Calculated properties

Compound  Symmetry  Method  Result
Zr$_{6}$RuTe$_{2}$  P$\bar{6}$2m  PBEsol  unit cell volume (Z = 1) 188.9 Å³
HfSnO$_{4}$  C2/m  r2SCAN+D3(BJ)  cell volume V 163.9 Å³; number of atoms in the cell 12; volume per atom 13.66 Å³
Cd$_{7}$Cu  Fmmm  PBEsol  conventional cell volume 626.1 Å³; number of formula units Z 4
Li4AgAu3O4  C2/m  r²SCAN  cell volume V (24 atoms) 300.5 Å³
Mg2Zn3Se3Te2  R3m  MACE-MPA-0+D3(BJ) (machine-learned potential)  unit cell volume (hexagonal axes, 30 atoms) 796.8 Å³
AlMoF6  Fm-3m  r²SCAN  unit cell volume 455.7 Å³; number of atoms in the cell 32
ZnIn2SnN4  I-42m  PBEsol  volume of the unit cell 231.0 Å³; number of atoms in the cell 16; volume per atom 14.44 Å³
ScAu$_{2}$Bi  P4/mmm  r²SCAN  conventional cell volume (Z = 1) 83.20 Å³
MgCuSbBr  P4/mmm  PBE  unit cell volume (Z = 1) 93.73 Å³; volume per atom 23.43 Å³
CsRb$_{2}$AsO$_{4}$  I$\bar{4}$2m  MACE-MPA-0 (machine-learned potential)  unit cell volume (16 atoms) 370.3 Å³
HfZr2S6  P-31m  rev-vdW-DF2  unit cell volume 197.3 Å³; number of atoms in the cell 9
BaMgAl  I4/mmm  PET-OMAD-S (machine-learned potential)  conventional cell volume 369.6 Å³; number of formula units Z 4